crystal	space group	system	method	result	observed
Br3 In1	C2/m, no. 12	-	LDA	ΔHf -1.15 eV/atom	formation enthalpy = -428.9 kJ/mol (298 K)
Ag1 Br5 Ca1 In2	Cmc2_1, no. 36	-	r2SCAN+rVV10	volume 30.6 Å³ per atom	-
Ir1 Rh2 Sc3 Sn3	P-62m, no. 189	-	r2SCAN+SOC	DOS within ~0.2 eV of EF 0.611 states/eV per atom	-
Ag1 C2 N3	P3_121, no. 152	-	r2SCAN+rVV10	bulk modulus 22 GPa	-
ordered TiCoPdGa0.5Al0.5	P-4m2, no. 115	on the lattice of Mn2Co2Pd2GaAl	HSE03	net spin moment 0.49 μB per atom	-
B1 Ge2 Ru2 Sr1	P4/mmm, no. 123	potassium atom occupying a strontium lattice site (K_Sr), 1 in 4	PET-MAD-S 1.6 (machine-learned potential)	substitution energy E_sub 1.77 eV	-
LiYGe2O6	C2/c	-	r²SCAN	principal EFG component Vzz at the Ge site -7.18 ×10²¹ V/m²; ηQ(Ge) 0.56; magnitude of the Ge quadrupole coupling constant 34.0 MHz; highest zero-field quadrupole resonance frequency of the Ge nuclei 5.52 MHz	-
Cd1 Mo3 O8 Zn1	P6_3mc, no. 186	(10-10) slab	r2SCAN+U	surface energy 1.79 J/m2	-